Computed values

orthorhombic MgZnTe2 (space group Pmn21, No. 31); r2SCAN+rVV10; electron effective mass m* 0.17 m_e
tetragonal Sc3TaIr4 (space group I4/mmm, No. 139); DFT (r2SCAN); closest Sc–Ir contact distance 2.76 Å; closest Ta–Ir contact distance 2.76 Å
rhombohedral Ta2Nb3Mo2 (space group R-3m, No. 166); PBEsol + spin-orbit coupling; ρ(300 K) 15.0 micro-ohm cm
KTl2BrF2 (space group P21/m); hybrid DFT (HSE06); calculated smallest valence-to-conduction band separation at the same k-point 3.80 eV; calculated fundamental gap including spin–orbit effects 3.33 eV; calculated Eg^dir (with SOC) 3.55 eV
tetragonal InGa2Al2P5 (space group I-4m2, No. 119); DFT (PBEsol); electron effective mass m* 0.29 m_e
GaAl3P3Sb (space group Amm2); N12-SX; calculated minimum vertical band gap 1.263 eV
LaNiGa11 (space group C2/m); DFT (r2SCAN); ωp 5.39 eV; rms Fermi velocity ⟨v_F²⟩^(1/2) 7.42 ×10⁵ m/s; figure of merit ρ0λ 13.5 ×10⁻¹⁶ Ω m²; lowest plasma frequency ωp 4.87 eV; largest intraband plasma frequency 5.71 eV; ρλ product along the best axis 12.5 ×10⁻¹⁶ Ω m²
CuAl2-type Ta2Ni (space group I4/mcm); PBEsol + spin-orbit coupling; (1/ρ)(dρ/dT) at 300 K 0.36 % per K; specific electrical resistance at 77 K 9.0 micro-ohm cm; 8 nm wire resistivity at 300 K along the best of three axes 46 micro-ohm cm; electronic mean free path λ at T = 300 K weighted by contribution to the current 2.3 nm; Drude scattering time τ at 300 K 6.8 fs; electronic heat conductivity λe at 300 K by the Wiedemann–Franz–Lorenz law 14 W/(m·K)
monoclinic SrPb2MnBr8 (space group P2/m, No. 10); r2SCAN+U+rVV10 shifted to the HSE06 gap; refractive index n (λ → ∞) 2.04; clamped-ion dielectric permittivity ε(∞) 4.16; n at 589 nm 2.12; optical anisotropy Δn in the long-wavelength limit 0.019; optical anisotropy Δn (589 nm) 0.017; V-number 17
triclinic Zr13Fe2 (space group P-1, No. 2); DFT (r2SCAN); E_f 0.04 eV atom⁻¹
ScRh6SiP3 (space group P-6); DFT (r2SCAN); imaginary part of the interband dielectric function at 0.5 eV 60; imaginary part of the interband dielectric function at 0.75 eV 31; imaginary part of the interband dielectric function at 1 eV 27; imaginary part of the interband dielectric function at 1.25 eV 25; imaginary part of the interband dielectric function at 1.5 eV 25; imaginary part of the interband dielectric function at 2 eV 20
orthorhombic TiSn3O8 (space group Immm, No. 71); GW (G0W0 from r2SCAN); calculated smallest valence-to-conduction band separation at the same k-point 4.17 eV; QP weight at the VBM 0.75; quasiparticle renormalization factor Z at the CBM 0.77; calculated fundamental gap including spin–orbit effects 4.17 eV; calculated Eg^dir (with SOC) 4.17 eV
keithconnite (Pd20Te7), Pd-site Bi (site 3 of 4), substitution level 1/20; DFT (r2SCAN); N(E) within ~0.4 eV of EF 0.446 states/eV per atom
amorphous Si4O5N2, Co on Si's site, mean over sites; hybrid DFT (HSE06) (remark: this method failed its lab check in oxides; a learned potential made the glass; HSE06 spreads holes too much in silica; only 2 of 6 sites gave a value); U_eff = E(q+1) + E(q−1) − 2E(q) at q = -1 2.15 eV
monoclinic SrCuScSe3 (space group P21/m, No. 11); DFT (r2SCAN); hole Fröhlich coupling constant 1.84; polaronic binding energy of a hole 52 meV; h⁺ polaron eff. mass 1.3 m_e
C14H10ClNO3S (space group P-1); r2SCAN+rVV10 shifted to the HSE06 gap; lowest photon energy with direct absorption coefficient α_dir ≥ 1 μm⁻¹ 4.59 eV; calculated offset of the absorption onset above the band gap 0.98 eV; lowest photon energy with direct absorption coefficient α_dir ≥ 10 μm⁻¹ 4.69 eV; α_dir(589 nm) 0.00 per μm; limiting efficiency of a 0.5-micrometre-thick solar cell based on the direct absorption spectrum 0.1 %
tetragonal CrPt6Cu (space group P4/mmm, No. 123), P4/mmm ordered phase, 33% dissimilar pairs; DFT (PBEsol); energy relative to the ordered Fm-3m structure -16.67 meV per atom
monoclinic Sr2GeS4 (space group P21/m, No. 11); r2SCAN+rVV10; formation energy relative to the convex hull 0.0 meV per atom; cohesive energy 4.55 eV atom⁻¹; D_calc 3.59 g/cm³; vs experiment: density 3.51 g/cm³ (monoclinic)
monoclinic K3NaMo2O8 (space group C2/c, No. 15); DFT (r2SCAN); sodium electric field gradient (Vzz) -0.67 ×10²¹ V/m²; quadrupole asymmetry parameter for sodium 0.33; magnitude of CQ(Na) 1.70 MHz; highest NQR transition frequency for Na 0.863 MHz; molybdenum electric field gradient (Vzz) -5.21 ×10²¹ V/m²; quadrupole asymmetry parameter for molybdenum 0.97
orthorhombic TlTiWO5F (space group Ima2, No. 46); DFT (r2SCAN); tungsten electric field gradient (Vzz) -13.6 ×10²¹ V/m²; quadrupole asymmetry parameter for tungsten 0.49; fluorine electric field gradient (Vzz) 8.19 ×10²¹ V/m²; quadrupole asymmetry parameter for fluorine 0.30
CaRhGeSi2 (space group I4mm); hybrid DFT (HSE06); N(E) within ~0.2 eV of EF 0.327 states/eV per atom
triclinic AcS2 (space group P-1, No. 2); DFT (r2SCAN); D_calc 6.24 g/cm³; E_compound − E_competing phases 28 meV per atom; cohesive energy 5.28 eV atom⁻¹
orthorhombic SiS2 (space group Ibam, No. 72); DFT (LDA) (remark: doubtful: it relaxed to a cell whose proportions differ from the given one's by over 8%); E − E(I-42d) 13.83 meV per atom
orthorhombic V2MoSi6 (space group C222, No. 21); DFT (r2SCAN); density of states at the Fermi level 0.39 per eV per atom